- BiScO3 (R3m): MACE-MPA-0 (machine-learned potential) unit cell volume (hexagonal axes, 15 atoms) 228.9 Å³
- ZrPt3S4Se4 (P3m1): rVV10 unit cell volume 261.7 Å³, number of atoms in the cell 12, volume per atom 21.81 Å³
- tetragonal Fe4Pd15Ag (P4/mmm): r2SCAN cell volume 292.0 Å³, number of formula units Z 1
- monoclinic Ge2ScSbTe5 (Cm): rev-vdW-DF2 unit cell volume (Z = 2) 557.7 Å³